Computed values

Formula, Space group, Case, Functional, Remark, Result
K2BaMo2O8, R-3m, -, r2SCAN, -, splitting of the top two valence bands 0.06 eV
Ti2FePdBi2, I-42d, -, r2SCAN, -, mh (∥ ab) 0.66 m₀; hole effective mass along the c axis 19 m₀
In3GaSe2S2, R3m, biaxially strained by +2% in the (0001) plane, r²SCAN+D3(BJ), -, εzz (z normal to the (0001) plane) -1.438 %
SnB2O3F2, P31m, -, "r²SCAN+rVV10 for the defects, against the other code's G0W0 band edges", -, p-type Fermi-level pinning energy relative to the G₀W₀ valence band maximum 2.23 eV; n-type Fermi-level limit below the G₀W₀ conduction band edge 2.65 eV
Ga3BP3Sb, P3m1, -, PBEsol, -, Debye temperature ΘD from the average sound velocity 330.4 K
BaWTeO5F2, P21/c, "S-for-F substitution (S_F), reduced coordinates (0.0, 0.67, 0.97), position 4e", r²SCAN with HSE06 band edges, further charges may be stable, 300 K emission peak width (FWHM) for capture of a CBM electron by the 0 charge state 0.61 eV
CaCoPd2Ga4, R-3m, same cell size and shape as CaCoNi2Ga4, r2SCAN, -, electronic density of states near the Fermi level (within about 0.2 eV) 0.459 states/eV per atom
MgCo2P2, I4/mmm, -, r2SCAN, -, C11 270 GPa; C12 70.3 GPa; C13 103 GPa; C33 305 GPa; C44 64.2 GPa; C66 74.9 GPa